Within r2SCAN, SrRu2Ga5 (Immm) is found to have an average Bader charge of Sr of 1.37 e, an average Bader charge of Ru of -0.97 e and an average Bader charge of Ga of 0.11 e.
TlInS2 (C2/c) was studied in r²SCAN+rVV10, where its average Bader charge of Tl equals 0.65 e, its average Bader charge of In equals 1.32 e and its average Bader charge of S equals -0.98 e.
Within r²SCAN+rVV10, Sr2MnGeSe5 (Cmc21) is found to have an average Bader charge of Sr of 1.51 e, an average Bader charge of Mn of 1.16 e, an average Bader charge of Ge of 0.96 e and an average Bader charge of Se of -1.03 e.
Within r2SCAN, Mn2Pd4Au3 (C2/m) is found to have an average Bader charge of Mn of 1.03 e, an average Bader charge of Pd of -0.23 e and an average Bader charge of Au of -0.38 e.
SrPdGa (P21/c) was studied in r2SCAN, where its average Bader charge of Sr equals 1.37 e, its average Bader charge of Pd equals -1.08 e and its average Bader charge of Ga equals -0.28 e.
BaNiCr2O8 (R-3) was studied in r²SCAN+U, where its average Bader charge of Ba equals 1.69 e, its average Bader charge of Ni equals 1.46 e, its average Bader charge of Cr equals 2.17 e and its average Bader charge of O equals -0.94 e.
Within r²SCAN+U, SrCaFeSnO6 (F-43m) is found to have an average Bader charge of Sr of 1.64 e, an average Bader charge of Ca of 1.66 e, an average Bader charge of Fe of 2.02 e, an average Bader charge of Sn of 2.58 e and an average Bader charge of O of -1.32 e.
Within r2SCAN, Zr2NiAl5 (Pbam) is found to have an average Bader charge of Zr of 0.92 e, an average Bader charge of Ni of -1.24 e and an average Bader charge of Al of -0.12 e.
Zr2AlSi (P21/m) was studied in r2SCAN, where its average Bader charge of Zr equals 1.24 e, its average Bader charge of Al equals -0.15 e and its average Bader charge of Si equals -2.33 e.
Within r2SCAN, Pd7Au5 (C2/m) is found to have an average Bader charge of Pd of 0.05 e and an average Bader charge of Au of -0.07 e.
Within r2SCAN, Hf2Ti3Sn (Fmmm) is found to have an average Bader charge of Hf of 0.44 e, an average Bader charge of Ti of 0.26 e and an average Bader charge of Sn of -1.60 e.
Within r²SCAN+rVV10, C12H19Cl2N3OPd (P-1) is found to have an average Bader charge of N of -1.34 e, an average Bader charge of H of 0.09 e, an average Bader charge of Pd of 0.66 e, an average Bader charge of C of 0.34 e, an average Bader charge of O of -1.17 e and an average Bader charge of Cl of -0.56 e.
Cu2ZrSe3 (C2/m) was studied in r2SCAN, where its average Bader charge of Cu equals 0.33 e, its average Bader charge of Zr equals 1.93 e and its average Bader charge of Se equals -0.86 e.
Tl2ZnGeSe4 (I-42m) was studied in r²SCAN+rVV10, where its average Bader charge of Tl equals 0.57 e, its average Bader charge of Zn equals 0.82 e, its average Bader charge of Ge equals 1.02 e and its average Bader charge of Se equals -0.75 e.
Within r2SCAN, Ce2AmO6 (P-3m1) is found to have an average Bader charge of Ce of 2.40 e, an average Bader charge of Am of 2.37 e and an average Bader charge of O of -1.19 e.
C4H7N7O4 (P-1) was studied in r²SCAN+rVV10, where its average Bader charge of C equals 1.04 e, its average Bader charge of H equals 0.22 e, its average Bader charge of O equals -0.50 e and its average Bader charge of N equals -0.53 e.